MgHf2N3 (No. 12)
functional: PBEsol
resistivity of a square wire of width 8 nm at 300 K: 38.4 micro-ohm cm